First-principles data

SrBF5 (Pmn21, orthorhombic) / SevenNet-0 (machine-learned potential) / E_form: -3.3 eV per atom